Task: estimate the optB86b-vdW result for AgBi [Pmma].
Answer: cell volume V (8 atoms) 196.3 Å³

Q: What does r²SCAN give for Hf2NiGa8 [#123]?
A: The cell volume V (Z = 1) is 178.2 Å³.

Task: estimate the PBE+rVV10L result for hexagonal tungsten monocarbide.
Answer: unit cell volume 20.92 Å³ and number of formula units Z 1

Task: estimate the GGA-PBEsol result for Ga4Al2AsSb5 [#5].
Answer: volume of the conventional unit cell 664.5 Å³, number of formula units Z 2 and volume per atom 27.69 Å³

Task: estimate the PET-OMat-S (machine-learned potential) result for tantalum monophosphide (TaP) [#189].
Answer: unit cell volume (Z = 3) 107.8 Å³

Task: estimate the r²SCAN result for EuPd2Si2 [I4/mmm].
Answer: unit cell volume (10 atoms) 177.8 Å³

Task: estimate the r²SCAN result for TaIrRhZn [I-4m2].
Answer: conventional cell volume 117.3 Å³ and number of atoms in the cell 8

Q: What does r2SCAN+U give for Na2ZnMn2O6 [C2/m]?
A: The cell volume (22 atoms) is 240.0 Å³ and the volume per atom is 10.91 Å³.

Q: What does MACE-MPA-0 (machine-learned potential) give for Cu3Ni [Pmm2]?
A: The cell volume V is 46.71 Å³, the number of atoms in the cell is 4 and the volume per atom is 11.68 Å³.

Q: What does PET-OMAD-S (machine-learned potential) give for cubic lanthanum aluminium oxide?
A: The unit cell volume (5 atoms) is 54.61 Å³.

Task: estimate the r²SCAN result for MnVCo6Ga4 [#12] (remark: doubtful).
Answer: volume of the conventional unit cell 280.5 Å³ and number of atoms in the cell 24

Q: What does r²SCAN give for MnAg2Au [#119]?
A: The unit-cell volume is 135.4 Å³ and the number of formula units Z is 2.

Q: What does GGA-PBE give for BiSb5Ni6 [#155]?
A: The unit cell volume (hexagonal axes) is 655.4 Å³ and the number of atoms in the cell is 36.

Task: estimate the r²SCAN result for LiBO2 [P21/c].
Answer: unit-cell volume 146.1 Å³ and number of formula units Z 4

Task: estimate the PET-MAD-S 1.6 (machine-learned potential) result for Mg6SeTe5 [#8].
Answer: unit cell volume 776.7 Å³, number of atoms in the cell 24 and volume per atom 32.36 Å³

Task: estimate the GGA-PBE result for BaBeSbH [#156].
Answer: cell volume 85.60 Å³ and number of formula units Z 1

Q: What does GGA-PBEsol give for Ir2GaSb [#187]?
A: The unit-cell volume (4 atoms) is 70.84 Å³.

Q: What does HSE give for Ag4Al3GaS8 [C2]?
A: The volume of the unit cell is 686.1 Å³ and the number of formula units Z is 2.

Q: What does r²SCAN give for KZr2Te3 [#187]?
A: The cell volume is 171.1 Å³ and the number of atoms in the cell is 6.

Task: estimate the r2SCAN+rVV10 result for RbMgBi [#129].
Answer: cell volume V 211.1 Å³ and number of atoms in the cell 6

Q: What does r²SCAN give for Na2LiAgCl4 [#74]?
A: The unit cell volume is 664.3 Å³ and the number of atoms in the cell is 32.

Task: estimate the GGA-PBE result for Ni2ZnSn6 [#127].
Answer: unit cell volume (Z = 2) 382.5 Å³

Q: What does MACE-MPA-0 (machine-learned potential) give for copper(II) sulphide (CuS) [#186]?
A: The unit cell volume (Z = 8) is 288.5 Å³ and the volume per atom is 18.03 Å³.

Task: estimate the r²SCAN result for Ni2CuSn [#216].
Answer: conventional cell volume 208.8 Å³, number of formula units Z 4 and volume per atom 13.05 Å³